Simulation summary

r²SCAN gives TiNiP (No. 62) an interband ε2 (0.5 eV) of 55, an interband ε2 (0.75 eV) of 21, an interband ε2 (1 eV) of 23, an interband ε2 (1.25 eV) of 26, an interband ε2 (1.5 eV) of 29 and an interband ε2 (2 eV) of 21.
r²SCAN gives CaYPd5P2 (P4/mmm) an interband ε2 (3 eV) of 9.3 and an interband ε2 (5 eV) of 5.6.
r²SCAN gives YAgZn2 (No. 225) an interband ε2 (0.5 eV) of 20, an interband ε2 (0.75 eV) of 29, an interband ε2 (1 eV) of 30, an interband ε2 (1.25 eV) of 25, an interband ε2 (1.5 eV) of 21 and an interband ε2 (2 eV) of 13.
r²SCAN predicts that NiAuZn3 (P21/m) has an interband ε2 (0.5 eV) of 77, an interband ε2 (0.75 eV) of 42, an interband ε2 (1 eV) of 33, an interband ε2 (1.25 eV) of 26, an interband ε2 (1.5 eV) of 22 and an interband ε2 (2 eV) of 18.
r²SCAN gives Ag3ScSb3Se8 (No. 166) an interband ε2 (3 eV) of 23 and an interband ε2 (5 eV) of 6.1.
r²SCAN predicts that Sc3OsC4 (C2/m) has an interband ε2 (3 eV) of 14 and an interband ε2 (5 eV) of 7.9.
r²SCAN gives Zr6SnBi (No. 200) an interband ε2 (3 eV) of 14 and an interband ε2 (5 eV) of 10.
r²SCAN gives Ag8Au2Ga (C2/m) an interband ε2 (3 eV) of 3.9 and an interband ε2 (5 eV) of 4.0.